Computed values

Ba2Cu2TeSF2 [P4mm, No. 99]
functional: r²SCAN+SOC
undoped Seebeck coefficient at 900 K in the density-of-states scattering model: -723 μV/K

CaCu2S2 [P-3m1, No. 164]
functional: r²SCAN+SOC
undoped Seebeck coefficient at 900 K in the density-of-states scattering model: -890 μV/K

AuBS2 [C2/c, No. 15]
functional: r²SCAN+SOC
undoped Seebeck coefficient at 900 K in the density-of-states scattering model: 674 μV/K

CuIn3P2S2 [P-4m2, No. 115]
functional: HSE06+SOC
undoped Seebeck coefficient at 600 K in the density-of-states scattering model: -817 μV/K
undoped Seebeck coefficient at 900 K in the density-of-states scattering model: -527 μV/K